## Hf3Fe3Ga2Si [P-62m], double counting: fixed, bands: pbesol, kelvin: 600
PBEsol+DMFT at 600 K with a fixed double counting results
magnetic-ion share of the DMFT DOS at the gap edge where that share is smaller (0 if gapless or if a wide band sets the gap): 0.00 %
electronic heat capacity coefficient by DMFT: 30.6 mJ/(mol K²)

## WSeS (tungsten sulfoselenide) [P-3m1]
r²SCAN+rVV10 results
phonon entropy at 50 K: 6.0 J/(mol K)
phonon entropy at 100 K: 21.6 J/(mol K)
phonon entropy at 200 K: 54.0 J/(mol K)
phonon entropy at 298 K: 78.9 J/(mol K)
phonon entropy at 600 K: 128.1 J/(mol K)
phonon entropy at 1000 K: 165.3 J/(mol K)

## KLiSe [P4/nmm]
DFT-r2SCAN results
isochoric heat capacity C_V at T = 50 K: 24.3 J/(mol K)
isochoric heat capacity C_V at T = 100 K: 46.5 J/(mol K)
isochoric heat capacity C_V at T = 200 K: 63.9 J/(mol K)
isochoric heat capacity C_V at T = 298 K: 69.3 J/(mol K)
isochoric heat capacity C_V at T = 600 K: 73.5 J/(mol K)
isochoric heat capacity C_V at T = 1000 K: 74.4 J/(mol K)

## CV2 [P-3m1], ε_[11-20] = -1.2%, uniaxial
PBEsol+DMFT results
linear specific heat coefficient γ: 3.237 mJ/(mol K²)
experiment: unstrained VC0.5 (alloy, orthorhombic, Pbcn): Sommerfeld coefficient = 2.27 mJ/(mol K²)

## Ba3Rh2 [R-3]
DFT-r2SCAN results
E_hull: 63 meV per atom
atomisation energy per atom: 3.56 eV per atom
D(E_F): 0.47 per eV per atom
Sommerfeld parameter γ from the bare DOS at E_F: 5.50 mJ/(mol K²)
crystallographic density D_x: 6.32 g/cm³

## CuMnCr2O6 [R3]
r²SCAN+U results
E_hull: 24 meV per atom
D(E_F): 0.11 per eV per atom
Sommerfeld parameter γ from the bare DOS at E_F: 2.6 mJ/(mol K²)
crystallographic density D_x: 5.47 g/cm³

## Mg2NiPd [Fm-3m]
DFT-r2SCAN results
min. optical phonon freq. at Γ (imag. as negative): 133.8 cm-1
average linear thermal expansion coefficient at 300 K: 14.93 ×10⁻⁶ K⁻¹
Grüneisen parameter at 300 K: 1.746
C_p(300 K): 95.04 J/(mol K)
entropy at 298.15 K: 122.20 J/(mol K)

## CoPt3 [Pm-3m]
PBEsol+DMFT results
linear specific heat coefficient γ: 74.72 mJ/(mol K²)

## Ti2AlGe3 [Amm2]
DFT-r2SCAN results
E_hull: 0.0 meV per atom
atomisation energy per atom: 4.57 eV per atom
D(E_F): 0.30 per eV per atom
Sommerfeld parameter γ from the bare DOS at E_F: 4.26 mJ/(mol K²)
crystallographic density D_x: 5.96 g/cm³

## Ba(N3)Cl [P21/m]
DFT-r2SCAN results
isochoric heat capacity C_V at T = 50 K: 31.5 J/(mol K)
isochoric heat capacity C_V at T = 100 K: 64.5 J/(mol K)
isochoric heat capacity C_V at T = 200 K: 86.5 J/(mol K)
isochoric heat capacity C_V at T = 298 K: 95.5 J/(mol K)
isochoric heat capacity C_V at T = 600 K: 109.0 J/(mol K)
isochoric heat capacity C_V at T = 1000 K: 116.5 J/(mol K)

## VTeSe4 [P-1], 2D sheet, 1-layer slab
PBEsol+DMFT results
linear specific heat coefficient γ: 6.126 mJ/(mol K²)

## Sr2AuAl6Si4 [R-3m]
DFT-r2SCAN results
E_hull: 0.0 meV per atom
atomisation energy per atom: 4.02 eV per atom
D(E_F): 0.13 per eV per atom
Sommerfeld parameter γ from the bare DOS at E_F: 4.2 mJ/(mol K²)
crystallographic density D_x: 3.83 g/cm³
formation enthalpy with spin-orbit coupling: -0.401 eV per atom

## LaNi4Si2 [I4/mcm]
DFT-r2SCAN results
E_hull: 80 meV per atom
atomisation energy per atom: 5.12 eV per atom
D(E_F): 0.53 per eV per atom
Sommerfeld parameter γ from the bare DOS at E_F: 8.75 mJ/(mol K²)
crystallographic density D_x: 7.33 g/cm³

## TiAu4Ag [C2/m]
PBEsol+DMFT results
linear specific heat coefficient γ: 10.380 mJ/(mol K²)

## Mg4ZnIn4 [I4/mmm]
DFT-r2SCAN results
E_hull: 71 meV per atom
atomisation energy per atom: 2.05 eV per atom
D(E_F): 0.39 per eV per atom
Sommerfeld parameter γ from the bare DOS at E_F: 8.37 mJ/(mol K²)
crystallographic density D_x: 5.19 g/cm³

## Li6MgPb2 [P-3m1]
DFT-r2SCAN results
E_hull: 24 meV per atom
atomisation energy per atom: 2.20 eV per atom
D(E_F): 0.18 per eV per atom
Sommerfeld parameter γ from the bare DOS at E_F: 3.78 mJ/(mol K²)
crystallographic density D_x: 4.73 g/cm³
formation enthalpy with spin-orbit coupling: -0.349 eV per atom